DFT results

* ZrSnO4 (I-4m2), holes: r2SCAN with spin–orbit coupling absolute Seebeck coefficient S(T = 600 K) at doping level N = 1e+18 cm⁻³ 855 uV/K, absolute Seebeck coefficient S(T = 600 K) at doping level N = 1e+19 cm⁻³ 656 uV/K, absolute Seebeck coefficient S(T = 600 K) at doping level N = 1e+20 cm⁻³ 459 uV/K, absolute Seebeck coefficient S(T = 600 K) at doping level N = 1e+21 cm⁻³ 272 uV/K
* ordered MnFeCoSn0.5Si0.5 (P-4m2): DFT (PBEsol) computed bandgap 0.00 eV
* aluminum nitride (AlN), -1.6% biaxial strain parallel to (11-20): PET-OMAD-S (machine-learned potential) energy relative to the unstrained structure 6.646 meV/atom, mean in-plane stress σ∥ (positive = tensile) -6.209 GPa
* Zn4MnSe5 (I-4): r2SCAN+rVV10 shifted to the HSE06 gap computed absorption onset energy minus bandgap 0.03 eV, E_onset (direct absorption, α = 10/μm) 3.60 eV, direct absorption coefficient at 589 nm 0.00 per μm, η_max of an ideal 0.5 μm thick solar cell (direct transitions only) 9.7 %
* In2CrF5 (P-1): r2SCAN+U computed min. direct gap 0.93 eV
* Tl3Er2YSe6 (C2/m): r2SCAN+rVV10 CBM effective mass 0.81 m0
* BaNi2Si2 (P4/nmm): r2SCAN meta-GGA average Bader volume of Ba 25.9 Å3, average Bader volume of Ni 17.1 Å3, average Bader volume of Si 17.9 Å3
* MgTi2O4 (Fd-3m), under uniaxial strain of -1% in the [001] direction: HSE06 hybrid DFT minimum optical phonon frequency ω_min at the Γ point (imaginary modes negative) -70.42 cm⁻¹